[r2SCAN+U] NaDyNiWO6 (P21), (001) surface, ending in half a plane of Na2O2 over 2 O (remark: 4f moments left out): sphere-integrated magnetic moment of the topmost nickel atoms = 1.64 μB